{"compound": "La4Lu2O9", "space_group": "P-3m1", "method": "r2SCAN meta-GGA", "unit cell volume (Z = 1) [Å³]": 227.8}
{"compound": "ordered AlP0.8Sb0.2", "space_group": "I-4m2", "method": "PET-OMat-S (machine-learned potential)", "cell volume (20 atoms) [Å³]": 449.9}
{"compound": "BaCu4P2", "space_group": "Cmmm", "method": "GGA-PBEsol", "unit cell volume (14 atoms) [Å³]": 233.2}
{"compound": "PdNi6AgIn4", "space_group": "Pmm2", "method": "r2SCAN meta-GGA", "conventional cell volume (Z = 1) [Å³]": 196.3}
{"compound": "ThCoGe", "space_group": "P63/mmc", "method": "r2SCAN meta-GGA", "cell volume V (6 atoms) [Å³]": 119.5, "volume per atom [Å³]": 19.91}
{"compound": "orthorhombic dicalcium germanide", "method": "r2SCAN meta-GGA", "cell volume V (12 atoms) [Å³]": 333.4}
{"compound": "TaNbCN", "space_group": "Pmm2", "method": "SCAN", "unit cell volume [Å³]": 89.30, "number of atoms in the cell": 8, "volume per atom [Å³]": 11.16}
{"compound": "L12 CuAu3", "method": "MACE-MPA-0 (machine-learned potential)", "cell volume [Å³]": 66.87, "number of atoms in the cell": 4}
{"compound": "Mn2FePtNi6Pd2", "space_group": "P1", "method": "r2SCAN meta-GGA", "unit cell volume (12 atoms) [Å³]": 149.0}
{"compound": "Ag2PdO2", "space_group": "Immm", "method": "GGA-PBE", "cell volume (Z = 2) [Å³]": 142.2, "volume per atom [Å³]": 14.22}
{"compound": "MgCdCuO3", "space_group": "Cmcm", "method": "GGA-PBEsol", "conventional cell volume [Å³]": 292.5, "number of atoms in the cell": 24, "volume per atom [Å³]": 12.19}
{"compound": "SiGe", "space_group": "P3m1", "method": "GFN1-xTB (tight binding)", "unit cell volume [Å³]": 184.5, "number of formula units Z": 4}
{"compound": "diindium tritelluride", "space_group": "C2/m", "method": "r²SCAN+D3(BJ)", "unit cell volume [Å³]": 308.9, "number of formula units Z": 2}
{"compound": "BaIr2B2", "space_group": "Fddd", "method": "r2SCAN meta-GGA", "unit-cell volume [Å³]": 644.0, "number of atoms in the cell": 40}
{"compound": "BaSrPtI", "space_group": "P21/m", "method": "HSE12", "conventional cell volume (8 atoms) [Å³]": 286.0}
{"compound": "CoAgCu6", "space_group": "P2/m", "method": "EAM (force field)", "unit-cell volume (8 atoms) [Å³]": 100.8, "volume per atom [Å³]": 12.60}